{"formula": "CsSb2I7", "sg": "Fmm2", "xc": "r2SCAN+rVV10", "volume of the conventional unit cell (40 atoms) [Å³]": 1751}
{"formula": "PbMgS2", "sg": "I4/mcm", "xc": "r2SCAN", "cell volume V (Z = 4) [Å³]": 351.1}
{"formula": "GaPt4Sn3Sr2", "sg": "P-4m2", "xc": "r2SCAN", "volume of the unit cell [Å³]": 224.1, "number of atoms in the cell": 10}
{"formula": "Al4Au3Ba2Si", "sg": "P-4m2", "xc": "r2SCAN", "unit cell volume (Z = 1) [Å³]": 223.8}
{"formula": "Cl2CsFHg", "sg": "I4/mcm", "xc": "r2SCAN+rVV10", "volume of the unit cell (Z = 4) [Å³]": 525.4, "volume per atom [Å³]": 26.27}
{"formula": "Co3NiSi4Ta2", "sg": "C222", "xc": "HSE06", "remark": "doubtful: the cell isn't fully relaxed", "unit cell volume (20 atoms) [Å³]": 252.2, "volume per atom [Å³]": 12.61}
{"formula": "AgAuCu4", "sg": "F-43m", "xc": "r2SCAN", "cell volume [Å³]": 323.9, "number of atoms in the cell": 24, "volume per atom [Å³]": 13.49}
{"formula": "In2Al2PSb3", "sg": "Pmm2", "xc": "PBE", "unit cell volume [Å³]": 243.4, "number of atoms in the cell": 8, "volume per atom [Å³]": 30.43}